Simulation summary

When Ti₃Fe₂Ga₃ [#189] is calculated with DFT (PBEsol), the V/N is 14 Å³ per atom. When Ba₂ZnAlF₉ [#62] is calculated with DFT (r2SCAN), the F 2p orbital occupancy per atom is 5.8 and the barycentre of the filled part of the F 2p band referenced to the valence band edge Ev is -2.25 eV. When Mg₆AlS₈ [#225] is calculated with DFT (r2SCAN), the unscreened Drude plasma energy is 1.95 eV, the first (lowest) plasmon energy is 1.26 eV, the spectral width of the transmission window above the plasmon is 4.17 eV, the percentage of solar radiation absorbed by an opaque slab is 79 %, the light transmittance τv of a 10 nm layer is 95 % and the absorptive part ε2 of the interband dielectric function averaged from 800 to 2500 nm is 3.3. When a missing O atom (V_O) in Ba(NO₃)Cl [#62] (position 8d, fractional coordinates 0.07, 0.55, 0.35, host decomposition products as chemical reservoirs) is calculated with r2SCAN with HSE06 band edges (remark: further charges may be stable), the E_f(q = +2, EF = E_VBM) is -0.72 eV, the E_f(q = +1, EF = E_VBM) is -0.29 eV and the E_f(q = 0, EF = E_VBM) is 1.02 eV.